First-principles data

Formula; Symmetry; Method; Result
Ca5GaSi2; I4/mcm; r²SCAN; volume of the conventional unit cell (32 atoms) 889.9 Å³
NaUTeO₆; No. 12; r²SCAN; "volume of the conventional unit cell 644.4 Å³; number of atoms in the cell 36"
C15 LaRu₂; No. 227; r²SCAN+rVV10; "volume of the conventional unit cell 447.4 Å³; number of formula units Z 8"
silver lead telluride AgPbTe₂; No. 166; GGA-PBE; "volume of the conventional unit cell (hexagonal axes) 354.7 Å³; number of formula units Z 3"
YSbO₄; No. 13; GGA-PBE; volume of the conventional unit cell (12 atoms) 155.7 Å³
CsSn₂PCl₆; No. 123; GGA-PBEsol; volume of the conventional unit cell (Z = 1) 305.5 Å³
Cd4Mg2S3Se3; P-3m1; r²SCAN; "volume of the conventional unit cell 249.3 Å³; number of atoms in the cell 12"
NiPd₆Zn₂Tl intermetallic; No. 129; r²SCAN; "volume of the conventional unit cell 295.4 Å³; number of formula units Z 2"